Computed values

## Ca<sub>4</sub>InRh in C2/c
r²SCAN results
unit cell volume (Z = 4): 712.6 Å³

## Al<sub>2</sub>Ni<sub>3</sub>Zn in P4/mmm
GAM results
unit cell volume: 72.90 Å³
number of formula units Z: 1

## H<sub>6</sub>IrY in R-3m
GGA-PBEsol results
unit cell volume (hexagonal axes, 24 atoms): 192.7 Å³

## CoIrNiSi<sub>6</sub> in I4mm
MACE-MPA-0 (machine-learned potential) results
unit cell volume (Z = 2): 251.4 Å³

## BaGeK<sub>2</sub>Te<sub>4</sub> in P-42<sub>1</sub>c
r²SCAN results
unit cell volume (Z = 2): 599.0 Å³
volume per atom: 37.44 Å³

## PbSSeSn in Pmmn
GGA-PBEsol results
unit cell volume (8 atoms): 206.8 Å³
volume per atom: 25.85 Å³

## CsRbAgSb in Ama2
GGA-PBEsol results
unit cell volume (Z = 4): 615.7 Å³

## Nb2GaC MAX phase in P63/mmc
r²SCAN results
unit cell volume (8 atoms): 115.6 Å³
volume per atom: 14.45 Å³

## As<sub>2</sub>Cu<sub>2</sub>LiNa<sub>3</sub> in Pm
GGA-PBEsol results
unit cell volume (8 atoms): 155.8 Å³

## O<sub>4</sub>SiTi in P2
DFT-LDA results
unit cell volume (18 atoms): 253.5 Å³

## Cs4TiSe4 in P-43m
r²SCAN results
unit cell volume: 371.3 Å³
number of atoms in the cell: 9

## Ga<sub>2</sub>STe in P4/mmm
DFT-LDA results
unit cell volume (4 atoms): 83.45 Å³

## chalcopyrite CuGaS<sub>2</sub>
GGA-PBEsol results
unit cell volume (16 atoms): 292.5 Å³
volume per atom: 18.28 Å³

## Mo2GaC MAX phase in P63/mmc
r²SCAN results
unit cell volume (Z = 2): 105.8 Å³

## Ga<sub>2</sub>NiS<sub>2</sub>Se<sub>2</sub> in C2
GGA-PBEsol results
unit cell volume: 293.9 Å³
number of formula units Z: 2

## Pb<sub>3</sub>Zr<sub>5</sub> in P6<sub>3</sub>/mcm
HSE06+D3 results
unit cell volume: 354.1 Å³
number of atoms in the cell: 16
volume per atom: 22.13 Å³

## As<sub>2</sub>YZr in C2/m
HSE12 results
unit cell volume: 175.4 Å³
number of formula units Z: 2

## Cu<sub>4</sub>Ge<sub>2</sub>La<sub>3</sub>Sn<sub>2</sub> in Immm
r²SCAN results
unit cell volume: 466.0 Å³
number of formula units Z: 2

## wurtzite AlSb in P63mc
PET-OMat-S (machine-learned potential) results
unit cell volume: 120.9 Å³
number of formula units Z: 2

## CuAu-ordered GaInP<sub>2</sub>
GGA-PBE results
unit cell volume: 94.89 Å³
number of formula units Z: 1

## FeO<sub>3</sub>Sc in R32
MACE-MPA-0 (machine-learned potential) results
remark: not the ground state
unit cell volume (hexagonal axes, Z = 6): 341.9 Å³

## Lu2ZrO5 in P-1
r²SCAN results
unit cell volume (32 atoms): 419.2 Å³
volume per atom: 13.10 Å³

## LaPtZr in Pnma
r²SCAN results
unit cell volume (12 atoms): 297.2 Å³

## AlAsIn<sub>2</sub>P<sub>2</sub> in P3m1
GGA-PBE results
unit cell volume (Z = 1): 152.5 Å³

## B<sub>6</sub>Mg<sub>2</sub>Ti in Cmmm
PET-OMat-S (machine-learned potential) results
unit cell volume (18 atoms): 164.8 Å³
volume per atom: 9.156 Å³

## Cd<sub>4</sub>Mg<sub>2</sub>S<sub>3</sub>Se<sub>2</sub>Te in Cm
GGA-PBEsol results
unit cell volume (Z = 2): 641.0 Å³

## AgBrClLi in P4/mmm
GGA-PBEsol results
unit cell volume (4 atoms): 81.54 Å³
volume per atom: 20.38 Å³

## Am<sub>2</sub>GaMnO<sub>6</sub> in P2<sub>1</sub>/c
r2SCAN+U results
unit cell volume (20 atoms): 235.0 Å³
volume per atom: 11.75 Å³

## half-Heusler MgNiSb
GGA-PBE results
unit cell volume: 226.0 Å³
number of formula units Z: 4
volume per atom: 18.83 Å³

## NiPtW in P4/nmm
PET-OMat-S (machine-learned potential) results
unit cell volume: 85.28 Å³
number of formula units Z: 2

## O<sub>4</sub>TiV in P2<sub>1</sub>/c
r2SCAN+U results
unit cell volume: 255.6 Å³
number of formula units Z: 4
volume per atom: 10.65 Å³

## NbWPd8 in P4/m
r²SCAN results
unit cell volume: 150.8 Å³
number of formula units Z: 1
volume per atom: 15.08 Å³